Computed values

At the r2SCAN meta-GGA level, CaYCo$_{4}$P$_{4}$ [P4/mmm] shows a unit cell volume of 138.5 Å³ and a number of formula units Z of 1.

At the r2SCAN+rVV10 level, Ra4CoO6 [R-3c] shows a unit cell volume (hexagonal axes, 66 atoms) of 1180 Å³.

At the r2SCAN+D3(BJ) level, In$_{5}$N$_{4}$ [R$\bar{3}$m] shows a unit cell volume (hexagonal axes, 27 atoms) of 376.1 Å³.

At the PET-OMat-S (machine-learned potential) level, α-quartz-type CO$_{2}$ shows a unit cell volume of 66.82 Å³ and a number of atoms in the cell of 9.

At the r2SCAN meta-GGA level, LaYAl$_{2}$ [Fm$\bar{3}$m] shows a unit cell volume (Z = 4) of 407.7 Å³ and a volume per atom of 25.48 Å³.

According to r2SCAN meta-GGA, Nb$_{2}$Co$_{3}$Ir [P6$_{3}$/mmc] has a unit cell volume (12 atoms) of 163.7 Å³ and a volume per atom of 13.64 Å³.

According to DFT-LDA, ZrNbMoIr [F$\bar{4}$3m] has a unit cell volume (16 atoms) of 260.1 Å³.

According to MACE-MPA-0 (machine-learned potential), Ti$_{5}$Co$_{6}$Cu [Immm] has a unit cell volume of 307.2 Å³, a number of atoms in the cell of 24 and a volume per atom of 12.80 Å³.

According to HSEsol, reedmergnerite (NaSi$_{3}$BO$_{8}$) has a unit cell volume (Z = 2) of 291.7 Å³ and a volume per atom of 11.22 Å³.

According to HSE06 hybrid DFT, BaCo$_{2}$O$_{4}$ [Cmc2$_{1}$] has a unit cell volume (Z = 8) of 850.1 Å³.

At the DFT (PBEsol) level, Nb$_{4}$AlC$_{2}$ [Cmcm] shows a unit cell volume of 385.3 Å³ and a number of formula units Z of 4.

According to PET-MAD-S 1.6 (machine-learned potential), YAlF6 [Fm-3m] has a unit cell volume (Z = 4) of 505.4 Å³.

At the r2SCAN meta-GGA level, Ba$_{2}$Hf$_{6}$N$_{9}$ [P$\bar{3}$1m] shows a unit cell volume of 250.1 Å³ and a number of atoms in the cell of 17.

At the r2SCAN meta-GGA level, InYScAl [F$\bar{4}$3m] shows a unit cell volume of 366.6 Å³, a number of atoms in the cell of 16 and a volume per atom of 22.91 Å³.

At the r2SCAN meta-GGA level, Mn6UO12 [P-1] shows a unit cell volume (19 atoms) of 215.8 Å³.

According to PET-OMAD-S (machine-learned potential), CaYSe$_{2}$ [P4/mmm] has a unit cell volume (4 atoms) of 94.83 Å³.